Calculated properties

formula; space group; system; method; remark; result
GdY3S6; P2_1/m; -; r2SCAN shifted to the HSE06 gap; -; "refractive index at 589 nm for light polarized at 5° to a 2.64; b-axis refractive index at 589 nm 2.67; index of refraction at 589 nm almost perpendicular to the ab-plane 2.68"
monoclinic HfO2; -; Ba_Hf–Vac_O pair; r²SCAN; -; metastable trap level Et − Ev (0/+) 0.10 eV
Y(SeO3)F; P2_1/m; electrons; HSE06 + SOC; -; "thermoelectric power (TEP) at 300 K with doping of 1e+18 per cubic centimetre -588 μV/K; thermoelectric power (TEP) at 300 K with doping of 1e+19 per cubic centimetre -390 μV/K; thermoelectric power (TEP) at 300 K with doping of 1e+20 per cubic centimetre -200 μV/K; thermoelectric power (TEP) at 300 K with doping of 1e+21 per cubic centimetre -62 μV/K"
Ag2V3TeS6; Amm2; -; r2SCAN + SOC; -; "magneto-crystalline anisotropy energy density K_MCA 0.11 MJ/m³; magneto-crystalline anisotropy energy E_MCA 0.047 meV per magnetic atom"
PbNi(SeO3)2; Cmc2_1; at T = 300 K; r2SCAN+U; -; "wavenumber below which vibrational modes carry 50% of the heat current 44 cm^-1; wavenumber below which vibrational modes carry 90% of the heat current 224 cm^-1"
β-Si3N4; P63/m; Ge on Si's site next to interstitial O; HSE06; the host may rearrange around Ge_Si–O_i(-2); "trap level Et − Ev (2−/0) 2.39 eV; trap depth Ec − Et (2−/0) 3.38 eV"
BaGa(BO3)F2; P6_3/m; K_Ba center; HSE06; further charges may be stable; "trap level Et − Ev (−/0) 0.65 eV; trap depth Ec − Et (−/0) 6.56 eV"
AuIrSe2; R-3m; -; r²SCAN; -; bulk modulus 106 GPa
Hf3S2SeTe3; R3; -; r2SCAN+D3(BJ); doubtful: the gap is so narrow that the bands may be crossed or inverted; computed energy gap 0.07 eV
(100) Cu7CdIn8Te16 surface; I-4; -; r²SCAN; -; surface energy σ 0.30 J m-2
Cs6TlAs3; P2_1/m; -; r2SCAN+rVV10; -; "Tl–As nearest-neighbor distance 2.64 Å; Cs–As nearest-neighbor distance 3.54 Å; minimum Cs–Cs interatomic distance 3.62 Å"
NbMnRu2; P4/mmm; -; HSE06; without LO-TO splitting; ω_max(Γ) 275 cm^-1
Rb3SrCe2O6; C2/m; -; HSE06; -; computed energy gap 0.57 eV
LaPd8Al4; I4/mmm; -; r²SCAN; -; "width of the hyperbolic region 0.00 eV; avg. Im ε_inter for λ from 800 to 2500 nm 40"
In2BBi3; Cm; -; PBEsol; -; computed energy gap 0.00 eV
Ag3Cu2NiSn2; R3m; -; WC; -; computed energy gap 0.00 eV
Ba3Zn2Sb4; C2/m; 121Sb Mössbauer spectrum; r2SCAN+rVV10; -; mean IS (vs. InSb) 0.55 mm/s
Sr4O3F2; C2/m; -; HSE06; -; "electronic part of the relative permittivity (εel) 2.69; refractive index n 1.64; birefringence δ 0.073; below-bandgap Fresnel reflectance 0.059; high-frequency polarizability α∞ 14.6 Å³ per formula unit"
WN (10-10)/BAs (110); -; -; r2SCAN+rVV10; this method failed a lab check: work of separation; separation work 1.00 J m-2
InBi; P4/nmm; +1% strain applied along the [110] axis; r²SCAN; -; "E_strained − E_unstrained 0.367 meV/atom; σ (uniaxial, tension positive) 0.340 GPa"
InGa4Al; C2/m; -; r²SCAN; -; "interband ε2 at 0.5 eV 145; interband ε2 at 0.75 eV 101; interband ε2 at 1 eV 100; interband ε2 at 1.25 eV 72; interband ε2 at 1.5 eV 48; interband ε2 at 2 eV 32"
La3LuSe4F4; Imm2; -; PET-MAD-S 1.6 (machine-learned potential); -; "S-wave velocity of the polycrystalline material 1.704 km/s; Debye temperature (elastic) 194.6 K"
Al2Ga2P2BiSb; Pmm2; -; LDA; -; volume per atom 24.2 Å³/atom
Mg3TiO2(BO3)2; Pmc2_1; -; r²SCAN; -; "Vzz(Ti) 6.28 ×10²¹ V/m²; EFG asymmetry parameter η at the Ti site 0.74; Ti quadrupolar coupling magnitude 37.5 MHz; highest-frequency Ti NQR line 7.56 MHz"
SrCd5O6; C2/m; -; PBEsol; -; volume per atom 13.5 Å³/atom
ScCo4Al3; P4/mmm; -; r²SCAN; metallic, and in good metals electrons carry most of the heat; "Pugh's ratio B/G 1.25; P-wave velocity VP 6.97 km/s; shear wave velocity 4.34 km/s; mean sound velocity vm 4.78 km/s; Debye temperature 616 K; minimum lattice contribution to the thermal conductivity 1.6 W m⁻¹ K⁻¹"
Hf3VCN3; Amm2; neutral N vacancy (next to 4 Hf and 2 V), 32-atom cell; r²SCAN; -; "electronic DOS in a window of about ±0.4 eV centered on the Fermi energy 0.267 states/eV per atom; spin polarization around the Fermi energy 10.49 %; total magnetic moment per cell 6.216 μB; max. atomic spin moment ms 1.556 μB"
Ca2ZnGa; P4/mmm; -; r²SCAN; -; ΔEf -0.36 eV atom⁻¹
Sn3SbF9; Pbcm; -; r²SCAN; -; energy offset between the first and second valence bands 0.00 eV
Ga4SnO7; Pmn2_1; -; HSE06; -; "computed smallest direct band-gap energy Eg,dir 4.25 eV; bandgap calculated with spin–orbit coupling (SOC) 3.89 eV; computed Eg^dir (with SOC) 4.24 eV"
ZnBe2Cl6; C2/c; -; r²SCAN; -; "Be–Cl nearest-neighbor distance 2.02 Å; Zn–Cl nearest-neighbor distance 2.27 Å"
ZrTa2C3; Immm; -; HSE06; -; ΔEf -0.87 eV atom⁻¹